At the HSE level, Hf on Lu's site in Lu(SeO3)F (space group P21/m) shows a transition level ε(+/0) measured from the VBM of 3.84 eV, a transition level ε(+/0) measured down from the CBM of 1.57 eV, a transition level ε(0/−) measured from the VBM of 3.87 eV and a transition level ε(0/−) measured down from the CBM of 1.54 eV.
According to r²SCAN with HSE06 band edges, a vacancy on the tellurium sublattice (V(Te)) in Ge(TeO3)2 (space group P21/c) has a transition level ε(+/0) measured from the VBM of 2.09 eV, a transition level ε(+/0) measured down from the CBM of 3.29 eV, a transition level ε(0/−) measured from the VBM of 2.33 eV, a transition level ε(0/−) measured down from the CBM of 3.05 eV, a transition level ε(3−/4−) measured from the VBM of 3.50 eV and a transition level ε(3−/4−) measured down from the CBM of 1.88 eV.
According to HSE, Mo on Mg's site in β-MgMoO4 (space group C2/m) (site 4i at 0.2 0 0.36) (remark: further charges may be stable) has a transition level ε(+/0) measured from the VBM of 4.49 eV, a transition level ε(+/0) measured down from the CBM of 0.71 eV, a transition level ε(0/−) measured from the VBM of 4.97 eV and a transition level ε(0/−) measured down from the CBM of 0.23 eV.
At the HSE level, N on O's site in C10H12La2O16 (space group P21/c) (site 4e at 0.03 0.7 0.1) shows a transition level ε(+/0) measured from the VBM of 2.42 eV, a transition level ε(+/0) measured down from the CBM of 3.12 eV, a transition level ε(0/−) measured from the VBM of 3.35 eV and a transition level ε(0/−) measured down from the CBM of 2.18 eV.
According to HSE, a silicon self-interstitial (Si(i)) in chalcopyrite MgSiP2 (remark: further charges may be stable) has a transition level ε(2+/0) measured from the VBM of 0.93 eV and a transition level ε(2+/0) measured down from the CBM of 1.07 eV.
According to r²SCAN with HSE06 band edges, a vacancy on the strontium sublattice (V(Sr)) in Sr6SnO8 (space group Fm-3m) has a transition level ε(2+/+) measured from the VBM of 0.53 eV, a transition level ε(2+/+) measured down from the CBM of 3.44 eV, a transition level ε(−/2−) measured from the VBM of 1.66 eV and a transition level ε(−/2−) measured down from the CBM of 2.31 eV.
At the r²SCAN+rVV10 with HSE06 band edges level, aluminum on the tin site (Al(Sn)) in Zn2Sn2As3P (space group C2) shows a transition level ε(0/−) measured from the VBM of 0.02 eV and a transition level ε(0/−) measured down from the CBM of 0.95 eV.
According to DD-RSH-CAM, tungsten on the tantalum site (W(Ta)) in Bi7Ta3O18 (space group P1) (1a position with (x, y, z) = (0.83, 0.65, 0.79)) has a transition level ε(+/0) measured from the VBM of 3.04 eV, a transition level ε(+/0) measured down from the CBM of 1.17 eV, a transition level ε(0/−) measured from the VBM of 4.08 eV and a transition level ε(0/−) measured down from the CBM of 0.12 eV.
According to HSE, dysprosium on the mercury site (Dy(Hg)) in Hg2ZnTe3 (space group Cc) (4a position with (x, y, z) = (0, 0.08, 0)) (remark: 4f levels left out) has a transition level ε(+/0) measured from the VBM of 0.66 eV and a transition level ε(+/0) measured down from the CBM of 0.00 eV.
According to HSE, a defect pair of carbon on the oxygen site and tin on the indium site (C(O)–Sn(In)) in bixbyite In2O3 (remark: at or just beyond a band edge in HSE06) has a transition level ε(0/−) measured from the VBM of 2.67 eV and a transition level ε(0/−) measured down from the CBM of -0.07 eV.
At the r²SCAN level, Hf vacancy in HfSiO4 (space group I41/amd) (remark: the host may rearrange around v_Hf(+1)) shows a transition level ε(+/0) measured from the VBM of 0.23 eV.
At the r²SCAN level, a defect pair of lanthanum on the hafnium site and tantalum on the hafnium site (La(Hf)–Ta(Hf)) in monoclinic HfO2 shows a transition level ε(+/0) measured from the VBM of 0.00 eV, a transition level ε(0/−) measured from the VBM of 4.03 eV and a transition level ε(−/2−) measured from the VBM of 4.52 eV.